SnPb₃O₆ (space group R3) was studied in HSE06, where its calculated band gap equals 2.3 eV.
Within r²SCAN, B19 MoIr (space group Pmma) is found to have a states at Fermi level with spin-orbit coupling of 0.66 per eV per atom.
Within r2SCAN+rVV10, C10H9N3O4 (space group P-1) is found to have an energy above hull of 316 meV/atom, a cohesive energy of 5.00 eV/atom and a density of 1.66 g/cm³.
WSCl₂ (space group C2/m) was studied in r2SCAN+U+rVV10, where its formation energy equals -0.8 eV/atom.
CdAs (space group Pbca) was studied in r²SCAN, where its calculated least direct gap equals 0.60 eV.
YIrAs (space group I4₁md) was studied in r²SCAN, where its interband ε2 (0.5 eV) equals 41, its interband ε2 (0.75 eV) equals 31, its interband ε2 (1 eV) equals 23, its interband ε2 (1.25 eV) equals 21, its interband ε2 (1.5 eV) equals 21 and its interband ε2 (2 eV) equals 14.
Ag₂PdO₂ (space group Immm) was studied in r²SCAN, where its rms displacement along one axis at 0 K (Ag) equals 0.047 Å, its rms displacement along one axis at 0 K (Pd) equals 0.037 Å and its rms displacement along one axis at 0 K (O) equals 0.061 Å.
CaFe₂P₂ (space group I4/mmm) was studied in r²SCAN, where its mean phonon frequency equals 231 cm-1, its Debye temperature of the mean phonon frequency equals 444 K, its widest phonon gap equals 0 cm-1, its zero point energy equals 43.0 meV/atom and its isochoric specific heat at 298 K equals 0.519 J/(g K).